DFT results

| Crystal | Space group | Theory | Result |
|---|---|---|---|
| Hf3NbC4 | P4/mmm | r2SCAN | cell volume 97.17 Å³; number of atoms in the cell 8 |
| W2ZnO4 | Fd-3m | PBEsol | cell volume (56 atoms) 612.9 Å³ |
| Mo2Zn3Ga | P4132, no. 213 | r2SCAN | unit-cell volume (Z = 4) 332.2 Å³; volume per atom 13.84 Å³ |
| Sn2SiGeO8 | Immm | PBEsol | volume of the unit cell (24 atoms) 248.7 Å³ |
| La2Pd5 | Cccm, no. 66 | r2SCAN | unit cell volume (Z = 4) 561.1 Å³ |
| Zr3TiN | Pm-3m, no. 221 | SCAN | volume of the conventional unit cell (Z = 1) 90.66 Å³ |
| YTaS4 | C2/c, no. 15 | LDA | unit cell volume 485.7 Å³; number of atoms in the cell 24; volume per atom 20.24 Å³ |
| magnesium difluoride | I41/amd, no. 141 | r²SCAN+rVV10 | volume of the unit cell 142.0 Å³; number of atoms in the cell 12 |
| Co7Ni | Pmm2 | PET-OMat-S (machine-learned potential) | cell volume V 86.32 Å³; number of atoms in the cell 8 |
| Ta3W13 | Amm2 | EAM (force field) | cell volume 517.1 Å³; number of formula units Z 2; volume per atom 16.16 Å³ |
| GdSF | P4/nmm | PBE | cell volume V (Z = 2) 102.5 Å³ |
| SrTaIr | P4/nmm, no. 129 | PET-MAD-S 1.6 (machine-learned potential) | cell volume (6 atoms) 153.9 Å³; volume per atom 25.65 Å³ |
| LiAcFeH6 | P3m1, no. 156 | mBEEF | volume of the unit cell (9 atoms) 88.81 Å³; volume per atom 9.868 Å³ |
| Mn3Ru | P4/mmm, no. 123 | r2SCAN | volume of the conventional unit cell (Z = 1) 55.52 Å³ |
| B2TeO6 | P-1, no. 2 | r²SCAN+rVV10 | unit cell volume (9 atoms) 94.95 Å³; volume per atom 10.55 Å³ |
| MgCdTe2 | R3m | CHGNet 0.3.0 (machine-learned potential) | unit-cell volume (hexagonal axes) 422.3 Å³; number of atoms in the cell 12 |
| ordered Mg0.875Zn0.125 | Fm-3m, no. 225 | r²SCAN+D3(BJ)+SOC | cell volume V 666.7 Å³; number of atoms in the cell 32 |
| lithium metathioborate | I-42d, no. 122 | rev-vdW-DF2 | cell volume V 234.9 Å³; number of formula units Z 4; volume per atom 14.68 Å³ |
| muriate of potash | - | LDA | conventional cell volume 225.3 Å³; number of atoms in the cell 8; volume per atom 28.16 Å³ |
| Mn3FeCo4 | P4/mmm | r2SCAN | volume of the conventional unit cell (Z = 1) 91.84 Å³ |
| InCuP2O6 | C2, no. 5 | PBE+D3(BJ) | unit cell volume (Z = 2) 252.4 Å³ |
| A15 W3Si | Pm-3n, no. 223 | r2SCAN | unit cell volume 118.6 Å³; number of atoms in the cell 8; volume per atom 14.83 Å³ |
| CsRb2Br3F6 | C2/m, no. 12 | r2SCAN | cell volume 680.3 Å³; number of formula units Z 2 |
| Na2Mn3InO8 | R-3m, no. 166 | PBE+U | unit cell volume (hexagonal axes) 516.6 Å³; number of atoms in the cell 42; volume per atom 12.30 Å³ |